DFT results

When La₃YAu₂ (Pmc2₁) is calculated with DFT-r2SCAN, the hyperbolic bandwidth is 0.00 eV and the mean interband ε″ (800–2500 nm) is 37.

When BaNi₂Sb₂ (I4/mmm) is calculated with DFT-r2SCAN, the hyperbolic bandwidth is 0.00 eV and the mean interband ε″ (800–2500 nm) is 23.

When Ta₂Pt₃Zn (P4/mmm) is calculated with DFT-r2SCAN, the hyperbolic bandwidth is 0.00 eV and the mean interband ε″ (800–2500 nm) is 34.

When Sc₃Ni₃Al (Cmcm) is calculated with DFT-r2SCAN, the hyperbolic bandwidth is 0.00 eV and the mean interband ε″ (800–2500 nm) is 44.

When Mg₂Pd₅InSi₂ (P4/mbm) is calculated with DFT-r2SCAN, the hyperbolic bandwidth is 0.00 eV and the mean interband ε″ (800–2500 nm) is 41.

When CaSc₂Cu₃ (P4/mmm) is calculated with DFT-r2SCAN, the hyperbolic bandwidth is 0.00 eV and the mean interband ε″ (800–2500 nm) is 25.

When NdPtAl (Pnma) is calculated with DFT-r2SCAN, the hyperbolic bandwidth is 0.00 eV and the mean interband ε″ (800–2500 nm) is 45.

We ran DFT-r2SCAN on SrPdAuAl₂ (P4/nmm) and found that its hyperbolic bandwidth is 0.00 eV and its mean interband ε″ (800–2500 nm) is 40.

We ran r2SCAN+rVV10 on BaSrCuZn (R3m) and found that its hyperbolic bandwidth is 0.00 eV and its mean interband ε″ (800–2500 nm) is 35.

When Ni₄GeP (Pnma) is calculated with DFT-r2SCAN, the hyperbolic bandwidth is 0.00 eV and the mean interband ε″ (800–2500 nm) is 29.

When YCuGa (Pnma) is calculated with DFT-r2SCAN, the hyperbolic bandwidth is 0.00 eV and the mean interband ε″ (800–2500 nm) is 34.

We ran r2SCAN+rVV10 on In3Se4 (R-3m) and found that its hyperbolic bandwidth is 0.81 eV and its mean interband ε″ (800–2500 nm) is 5.5.

We ran DFT-r2SCAN on Sr₂Pd₄Zn₃Sn (P4̄m2) and found that its hyperbolic bandwidth is 0.00 eV and its mean interband ε″ (800–2500 nm) is 42.

When PdAgZn₅ (Imma) is calculated with DFT-r2SCAN, the hyperbolic bandwidth is 0.00 eV and the mean interband ε″ (800–2500 nm) is 41.

We ran DFT-r2SCAN on Hf₃TaNi₂ (Fmm2) and found that its hyperbolic bandwidth is 0.00 eV and its mean interband ε″ (800–2500 nm) is 65.

When Sc₂MnPd (P4/mmm) is calculated with DFT-r2SCAN, the hyperbolic bandwidth is 0.00 eV and the mean interband ε″ (800–2500 nm) is 19.

When ordered In₁.₇₅Ga₀.₂₅Bi (C2/m) is calculated with r2SCAN+rVV10, the hyperbolic bandwidth is 0.00 eV and the mean interband ε″ (800–2500 nm) is 62.

We ran DFT-r2SCAN on Mg₇Ga₅ (C2/m) and found that its hyperbolic bandwidth is 0.00 eV and its mean interband ε″ (800–2500 nm) is 95.

We ran DFT-r2SCAN on La₂NiAu₃Sn₄ (P4̄m2) and found that its hyperbolic bandwidth is 0.00 eV and its mean interband ε″ (800–2500 nm) is 28.

We ran DFT-r2SCAN on Sr2Pt3Zn4 (Cmce) and found that its hyperbolic bandwidth is 0.00 eV and its mean interband ε″ (800–2500 nm) is 37.

We ran DFT-r2SCAN on TiCoAl (Pnma) and found that its hyperbolic bandwidth is 0.00 eV and its mean interband ε″ (800–2500 nm) is 44.

We ran DFT-r2SCAN on Ni₂ZnGa (P4/mmm) and found that its hyperbolic bandwidth is 0.00 eV and its mean interband ε″ (800–2500 nm) is 13.

We ran DFT-r2SCAN on FeCu₅Al₂ (P4/mmm) and found that its hyperbolic bandwidth is 0.00 eV and its mean interband ε″ (800–2500 nm) is 32.

We ran DFT-r2SCAN on Sr₄Mg₃Pd₂ (C2/m) and found that its hyperbolic bandwidth is 0.00 eV and its mean interband ε″ (800–2500 nm) is 34.